Computed values

1. La2Mg2Te5 (space group Pmc21): r2SCAN+rVV10 cell volume 2438 Å³, number of formula units Z 8, volume per atom 33.86 Å³
2. In4GaBi5 (space group I-4m2): PET-OMat-S (machine-learned potential) cell volume 780.3 Å³, number of formula units Z 2
3. Sr₆SnO₈ (space group Fm3̄m): r2SCAN cell volume (60 atoms) 1041 Å³, volume per atom 17.35 Å³
4. K₂BaHgF₆ (space group P2₁/c): r2SCAN cell volume (20 atoms) 384.0 Å³
5. zinc-blende ZnS (space group F-43m): BLYP cell volume 172.7 Å³, number of atoms in the cell 8
6. 2H-gallium(II) sulfide: PBE+D3(BJ) cell volume 172.5 Å³, number of formula units Z 4
7. Mo₁₁RhSi₂₄ (space group P1): r2SCANh cell volume 475.6 Å³, number of atoms in the cell 36
8. ordered Ag₃TeSe₃Br₀.₅Cl₀.₅ (space group R3m): PET-OMAD-S (machine-learned potential) cell volume (hexagonal axes) 1307 Å³, number of atoms in the cell 48
9. Ba₂Sr₃Nb₄O₁₅ (space group P3m1): MACE-MPA-0 (machine-learned potential) cell volume (Z = 1) 345.2 Å³
10. NiCr₂ZrO₆ (space group Pca2₁): r2SCAN+U cell volume 402.4 Å³, number of atoms in the cell 40
11. CaZn₂N₂ (space group P3̄m1): revPBE cell volume 64.65 Å³, number of formula units Z 1
12. TaFe2Ga (space group Fm-3m): PBEsol cell volume 199.3 Å³, number of atoms in the cell 16